DFT-HSE06 gives the (10-11) face of CdI2-type GeI₂ (outermost layer I, subsurface Ge, from the bulk band edges) a surface ionization energy of 6.30 eV.

r²SCAN+rVV10 predicts that Mg₂In₃Bi₂ [C2/m] has a unscreened plasma energy of free electrons of 4.85 eV, a least unscreened plasma energy over polarisations of 4.14 eV, a lowest plasmon of 11.40 eV, a plasmonic quality −ε1/ε2 at 633 nm of 0.33, a sunlight absorbed by an opaque piece of 28 % and a daylight through a 10 nm film of 11 %.

r²SCAN+rVV10 predicts that RbMnP [P4/nmm] has a mean on site force constant (Rb) of 41 N/m, a mean on site force constant (Mn) of 106 N/m and a mean on site force constant (P) of 110 N/m.

DFT-r2SCAN gives the (010) face of MnS₂ [Pnnm] (outermost layer S, subsurface Mn) a moment within spheres of topmost atoms (Mn) of 3.41 μB.

DFT-r2SCAN predicts that SrCa₃Ir [C2/m] has a shear modulus of 16.5 GPa, a Young's modulus of 41.2 GPa, a Poisson ratio of 0.25, a density of 3.75 g/cm³, a hydrostatic bulk modulus of 26.4 GPa and a universal anisotropy index of 0.30.

HSE06+D3(BJ) gives Bi2Te3-type In₂Te₃ (+2.25% axial strain in the [11-20] direction) a calculated band gap of 0.00 eV. Experimentally, unstrained In2Te3 (sphalerite, high-temperature, F-43m) has a band gap of 1.0 eV (298 K, approximate).

r²SCAN+rVV10 gives amorphous aluminum niobium titanium oxide (Nb/(Al+Nb+Ti) = 0.19, Ti/(Al+Nb+Ti) = 0.17) (remark: a learned potential made the glass) a density of 3.793 g/cm³, a Young's modulus of 132 GPa, a mean coordination of the cations of 5.04, a mean bond length of 1.875 Å and a formation energy of -3.15 eV/atom.

HSE06+SOC gives holes in AgCuIn2Te4 [I-4] a Seebeck coefficient at 300 K (doping 1e+18 per cm³) of 440 μV/K, a Seebeck coefficient at 300 K (doping 1e+19 per cm³) of 248 μV/K, a Seebeck coefficient at 300 K (doping 1e+20 per cm³) of 92 μV/K and a Seebeck coefficient at 300 K (doping 1e+21 per cm³) of 30 μV/K.

rVV10 gives a two-dimensional crystal of Sn₂SSe₃ [Cm] (2-layer slab) a cleavage energy of 0.38 J/m2.

DFT-HSE06 gives vlasovite (Na₂ZrSi₄O₁₁) [C2/c] a calculated least direct gap of 6.51 eV and a calculated band gap with spin-orbit coupling of 6.42 eV.

DFT-r2SCAN predicts that amorphous Ge21Te65S14 (remark: a learned potential made the glass) has a static dielectric constant of 25.414.

spin-polarised G₀W₀@HSE06 predicts that pyrophanite (MnTiO₃) [R-3] (start: HSE06) has a margin from the conduction edge up to the lowest empty d level by G0W0 from HSE06 of 0.00 eV.